Calculated properties

| Compound | Symmetry | System | Method | N(E) within ~0.4 eV of E_F [states/eV per atom] | Spin polarisation in the vicinity of the Fermi level [%] | Total spin moment m_s of the cell [Bohr magnetons] | Largest atomic spin magnetic moment [Bohr magnetons] |
|---|---|---|---|---|---|---|---|
| Mn3N2 (trimanganese dinitride) | P4/mmm, no. 123 | iron on the manganese site (5-fold site), 1-in-24 replacement | DFT-PBEsol | 0.671 | 4.27 | 0.480 | 2.478 |
| MnCo2Sn | P4/mmm, no. 123 | germanium on the tin site, 12.5% Ge-doped | BEEF-vdW | 0.522 | 35.48 | 40.02 | 3.208 |